Computed values

[r2SCAN] LaYO3 [Ibca]: first-stage gravimetric Al uptake capacity = 14.7 %
[r2SCAN] La6Al3S14 [P3]: first-stage gravimetric Al uptake capacity = 0.7 %